Calculated properties

| Formula | Symmetry | Functional | Result | experimental value |
|---|---|---|---|---|
| SrMgAu2Ge2 | P-3m1 | r²SCAN | a-axis length 4.433 Å; lattice constant c 7.467 Å; theoretical density 8.506 g/cm^3; mean nearest-neighbour distance 2.750 Å; minimum nearest-neighbour distance 2.577 Å | - |
| tungsten silicide (WSi2) | Fmmm | r²SCAN | a-axis length 4.542 Å; cell length b 4.543 Å; lattice constant c 7.802 Å; theoretical density 9.901 g/cm^3; mean nearest-neighbour distance 2.587 Å; average distance d_avg from Si to the 10 nearest atoms 2.615 Å | WSi2 (MoSi2 type (C11b), I4/mmm): density = 9.75 g/cm³ (X-ray density) |
| LuFe10P2 | P4/nmm | PBE | a-axis length 8.215 Å; lattice constant c 4.657 Å | - |
| n = 2 Ruddlesden–Popper Sr3Ti2O7 | - | AM05 | a-axis length 3.893 Å; lattice constant c 20.254 Å | a = 3.9, c = 20.38 Å (Sr3Ti2O7 type) |